cubic TiS2 (space group Fd-3m) was studied in CHGNet 0.3.0 (machine-learned potential), where its conventional cell volume (Z = 16) equals 951.9 Å³ and its volume per atom equals 19.83 Å³.
NbCo4Al3 (space group I4/mmm) was studied in SevenNet-l3i5 (machine-learned potential), where its unit-cell volume (16 atoms) equals 200.2 Å³.
Pd4Zn3Al (space group P4/mmm) was studied in r²SCAN, where its volume of the unit cell (8 atoms) equals 112.1 Å³.
Within r²SCAN, Mn15Ni16Ag (space group Fm-3m, No. 225) is found to have a cell volume V of 1599 Å³ and a number of formula units Z of 4.
Within r2SCAN+rVV10, zinc-blende SiGe is found to have a cell volume (8 atoms) of 169.2 Å³.
Within r²SCAN, AgZn5C3 (space group P3, No. 143) is found to have a cell volume (Z = 8) of 965.5 Å³.
Within MACE-MPA-0+D3(BJ) (machine-learned potential), Th2NAsO (space group P2/m, No. 10) is found to have a conventional cell volume of 194.6 Å³, a number of formula units Z of 2 and a volume per atom of 19.46 Å³.
zinc-blende ZnSe (space group F-43m) was studied in PET-OMAD-S (machine-learned potential), where its unit cell volume equals 179.0 Å³ and its number of formula units Z equals 4.
Within r2SCAN+rVV10, NbNiSi (space group P4/nmm, No. 129) is found to have a cell volume V (6 atoms) of 80.37 Å³ and a volume per atom of 13.39 Å³.
Within MACE-MPA-0+D3(BJ) (machine-learned potential), PbZn2I6 (space group R3m, No. 160) is found to have a cell volume (hexagonal axes, 27 atoms) of 911.1 Å³.
Na9Sn4 (space group Cmcm, No. 63) was studied in r²SCAN, where its conventional cell volume (52 atoms) equals 1454 Å³.
Si3Ge (space group Cc) was studied in GFN1-xTB (tight binding), where its volume of the conventional unit cell equals 332.2 Å³ and its number of atoms in the cell equals 16.
Within PBEsol+U, La2ZnPtO6 (space group R-3) is found to have a unit cell volume (hexagonal axes, 30 atoms) of 359.4 Å³.
Within PBEsol, FeCoO2 (space group P4/mmm, No. 123) (remark: not the ground state) is found to have a unit cell volume of 37.43 Å³ and a number of atoms in the cell of 4.
AuS2Cl (space group C2221, No. 20) was studied in BEEF-vdW, where its cell volume equals 448.0 Å³ and its number of atoms in the cell equals 16.
Within r²SCAN, WRe2O6 (space group Pbcn, No. 60) is found to have a cell volume V (Z = 4) of 380.2 Å³.